First-principles data

Task: estimate the DFT (PBEsol) result for AlB2-type molybdenum diboride.
Answer: cell volume V 25.84 Å³, number of formula units Z 1 and volume per atom 8.614 Å³

Task: estimate the PET-MAD-S 1.6 (machine-learned potential) result for AsGa2AlN4 [Pm, no. 6].
Answer: cell volume V 94.56 Å³, number of formula units Z 1 and volume per atom 11.82 Å³